First-principles data

Compound	Symmetry	Theory	Result
Ba2Mg12Ge7	P-3, #147	DFT-r2SCAN	cell volume (Z = 1) 473.3 Å³
Zn24S23	Cm, #8	DFT-r2SCAN	volume of the unit cell 1834 Å³; number of formula units Z 2